First-principles data

Compound & Space group & Method & Result \\
\hline
tetragonal Cu2CaO4 & I4_1/a & r2SCAN & volume of the unit cell 305.8 Å³; number of formula units Z 4 \\
orthorhombic B4N3As & Pmm2 & PBE+D3(BJ) & volume of the conventional unit cell (Z = 1) 86.86 Å³ \\
L21 SnZrPd2 & - & PET-OMat (a learned potential that was trained on PBE), at its own relaxed structure and not DFT's & conventional cell volume (16 atoms) 292.0 Å³ \\
cubic NbCaO3 & - & LDA & unit cell volume 61.91 Å³; number of atoms in the cell 5 \\